When Li₂ZnSnF₆ (R3, No. 146) is calculated with DFT-r2SCAN, the volume of the conventional unit cell (hexagonal axes, 30 atoms) is 344.4 Å³.